First-principles data

## Sc2TiO5 [#36]
r2SCAN meta-GGA results
band edge's slope at 300 K (conduction edge at a fixed lattice): -0.20 meV/K
band edge's zero point shift (conduction edge at a fixed lattice): -364 meV
band edge's shift at 300 K (conduction edge at a fixed lattice): -387 meV

## Zr2AlSb3 [#115]
r2SCAN meta-GGA results
reflectance (450 nm): 48 %
reflectance (550 nm): 46 %
reflectance (633 nm): 42 %
reflectance (650 nm): 42 %

## Nb(S2)(P2S6) [#64]
r²SCAN+rVV10 and r²SCAN results
strongest infrared line: 564 cm-1
strongest infrared line's intensity: 958 km/mol
total infrared intensity: 3149 km/mol
highest polar longitudinal frequency: 637 cm-1

## Au4InGa3O8 [P63/mmc]
HSE06 hybrid DFT results
calculated band gap: 0.90 eV

## La2RhPd3Si4 [#115]
r2SCAN meta-GGA results
shear modulus: 45.5 GPa
Young's modulus: 122 GPa
Poisson ratio: 0.34
density: 7.44 g/cm³
hydrostatic bulk modulus: 131 GPa
universal anisotropy index: 2.1

## Sc6SbSe5 [#12]
r2SCAN meta-GGA results
electrons per atom (filled shells, Se 4p): 4.8
band centre from the Fermi level (filled shells, Se 4p): -5.23 eV

## (001) BaPb surface [#63], terminated by BaPb over BaPb
r2SCAN meta-GGA results
tensile surface stress averaged over directions: 0.9 N/m

## SrRhPdSi2 [I-4m2]
r2SCAN meta-GGA results
plasma frequency: 4.57 eV
rms Fermi velocity: 5.00 ×10⁵ m/s
resistivity times mean free path: 12.6 ×10⁻¹⁶ Ω m²
lowest plasma frequency: 4.38 eV
highest plasma frequency: 4.66 eV
resistivity times mean free path along best axis: 11.1 ×10⁻¹⁶ Ω m²

## Sr3Sb2O [Cmcm]
r²SCAN+rVV10 results
vibrational free energy (50 K): 26 meV/atom
vibrational free energy (100 K): 19 meV/atom
vibrational free energy (200 K): -7 meV/atom
vibrational free energy (298 K): -43 meV/atom
vibrational free energy (600 K): -199 meV/atom
vibrational free energy (1000 K): -466 meV/atom

## ordered Ga1.25Al0.75O3 [#8]
HSE06 hybrid DFT results
calculated least direct gap: 4.86 eV
calculated band gap with spin-orbit coupling: 4.86 eV
density: 5.15 g/cm³
energy above competing phases: 4 meV/atom

## NaNi2NpO6 [#146]
r²SCAN+U results
volume: 11.7 Å³ per atom

## 1L Bi2Se3/Al(110) interface
r²SCAN+rVV10 results
remark: the sheet didn't stay whole
unrelaxed work of separation: 1.625 J/m²
spacing: 2.193 Å
work function of the contact: 4.128 eV
change of vacuum level on adding the sheet: 0.646 eV

## WP3O9 [Cc]
r²SCAN+U results
elastic constant (C44): 37.8 GPa
elastic constant (C55): 33.1 GPa
elastic constant (C66): 41.7 GPa
elastic constant (C15): -15.4 GPa
elastic constant (C25): 7.5 GPa
elastic constant (C35): 3.9 GPa

## Zr3Al [#59]
r2SCAN meta-GGA results
mean interband ε2 from 800 to 2500 nm: 47

## MgPdF6(01-12)/SnO2(100) heterointerface
r²SCAN+rVV10 with HSE06 band edges results
valence offset (film less substrate): -1.57 eV
conduction offset (film less substrate): -0.187 eV

## (101) DyNi2Ge2 surface [#139], terminated by a half-occupied layer of Dy over Ni
r2SCAN meta-GGA results
work function: 3.56 eV

## KLiCdO2 [#12]
HSE06 hybrid DFT results
density: 4.114 g/cm³
mean distance to the nearest neighbour: 2.168 Å
lattice constant a: 11.50 Å
lattice constant b: 3.570 Å
lattice constant c: 7.614 Å
β of the conventional cell: 100.4 °

## YSbTe [#139]
r²SCAN+rVV10 results
mean Bader charge (Y): 1.78 e
mean Bader charge (Sb): -0.56 e
mean Bader charge (Te): -1.22 e

## YZr4O9 [#1]
r²SCAN and PBEsol+U results
remark: signs depend on the cell's orientation
piezoelectric strain coefficient (d21): -0.4 pC/N
piezoelectric strain coefficient (d22): 5.4 pC/N
piezoelectric strain coefficient (d23): -3.7 pC/N
piezoelectric strain coefficient (d24): -2.1 pC/N
piezoelectric strain coefficient (d25): -3.9 pC/N
piezoelectric strain coefficient (d26): 15.6 pC/N

## Mg3CoAl2O8 [#12]
r²SCAN+U results
shear modulus: 90 GPa
Young's modulus: 231 GPa

## Ag2C3Se3 [P-1], (110) surface
r2SCAN meta-GGA results
work function: 5.01 eV

## LaPdIn2 [#63], neutral palladium vacancy defect (VPd), Pd-rich
r2SCAN meta-GGA results
defect formation energy: 1.98 eV

## ReI3 [#11], oxygen substitutional on iodine (OI), site 2e at 0.46 0.25 0.56, in equilibrium with the phases into which the crystal would decompose
r²SCAN+rVV10 with HSE06 band edges results
formation energy with Fermi level at valence band top (charge 0): 1.37 eV
formation energy with Fermi level at valence band top (charge -1): 2.33 eV

## oP10-CrB4
r2SCAN meta-GGA results
unscreened plasma energy of free electrons: 2.20 eV
least unscreened plasma energy over polarisations: 1.28 eV
sunlight absorbed by an opaque piece: 53 %
daylight through a 10 nm film: 26 %
width of hyperbolic range: 0.00 eV
mean interband ε2 from 800 to 2500 nm: 20

## wurtzite ZnSe [P63mc], -3% uniaxial strain along [11-20]
SOGGA11 results
hole mass (harmonic mean over directions): 0.412 m_e
energy relative to the unstrained cell: 5.085 meV/atom
uniaxial stress, positive in tension: -2.034 GPa
experiment: unstrained ZnSe (phase not stated): hole mass 0.6 m_e (300 K, zincblende and wurtzite not distinguished)

## Ga3Mo(NO2)4(NO3)16 [#1]
r²SCAN+rVV10 results
shear modulus: 7 GPa
Young's modulus: 19 GPa

## Cs3SrPb2F9 [#164]
r2SCAN meta-GGA results
electron density of states mass: 4.4 m_e
effective density of conduction states at 300 K: 2.4e+20 per cm³
distance to the next conduction band: 0.00 eV
hole mass: 0.99 m_e
hole density of states mass: 0.93 m_e
effective density of valence states at 300 K: 2.2e+19 per cm³

## Cu3In2Cr4Se12 [#12]
r2SCAN meta-GGA results
volume: 21.4 Å³ per atom

## Au8In2Si [#8]
r2SCAN meta-GGA results
states at the Fermi level: 0.27 per eV per atom

## (211) CuPdS2 surface [#53]
r2SCAN meta-GGA results
work function: 5.44 eV

## bixbyite In2O3 [Ia-3], Hf on In's site next to interstitial F
r2SCAN meta-GGA results
remark: Hf_In–F_i can rearrange into a lower defect
transition level above valence band (+1/0): 0.06 eV

## Bi2TeO6 [#64], n-type carriers
r²SCAN + spin-orbit coupling results
Seebeck coefficient at 600 K (doping 1e+18 per cm³): -486 μV/K
Seebeck coefficient at 600 K (doping 1e+19 per cm³): -291 μV/K
Seebeck coefficient at 600 K (doping 1e+20 per cm³): -122 μV/K
Seebeck coefficient at 600 K (doping 1e+21 per cm³): -52 μV/K